DFT results

crystal & functional & lowest optical vibration at Γ [cm⁻¹] \\
\hline
monoclinic CoV$_2$O$_6$ & r2SCAN+U & 146 \\